crystal	symmetry	functional	remark	E_f [eV atom⁻¹]
RuCoV6	Pm-3, #200	r2SCAN meta-GGA	-	-0.22
Ga3Co2Y	P6/mmm, #191	r2SCAN meta-GGA	-	-0.41
Mn3LuRa4O12	R-3m, #166	r2SCAN+U	-	-2.65
C8H18Cl6N10P6	P-1, #2	r2SCAN+rVV10	-	-0.36
Ru7Al3	C2/m	r2SCAN+SOC	doubtful: it includes the strain energy of another functional's geometry	-0.24
Zn3Li2Ce	P6/mmm, #191	MACE-MPA-0 (machine-learned potential)	-	-0.15
Ge5C3	R3m	MACE-MPA-0 (machine-learned potential)	-	0.51
Bi2AsP5S12	Pm, #6	DFT-LDA	doubtful: it includes the strain energy of another functional's geometry	-0.20
Cr5Ge	P-3m1, #164	r2SCAN meta-GGA	-	0.02
RbTlBe2F8	C2/m	r2SCAN meta-GGA	-	-2.93
Sb4Al3P6As	R3m, #160	DFT (PBEsol)	-	-0.02
NiTi2Si2	C2/m, #12	r2SCAN meta-GGA	-	-0.81
ordered SrSe0.8Te0.2	I4/m, #87	BEEF-vdW	doubtful: it includes the strain energy of another functional's geometry	-2.05
Zn2AuCu2Ni2	C2/m, #12	r2SCAN meta-GGA	-	-0.08
HgBe3STe3	Amm2	DFT (PBEsol)	-	-0.37
ordered Zn0.25Hg0.75S0.5Te0.25Se0.25	Imm2, #44	r2SCAN meta-GGA	-	-0.32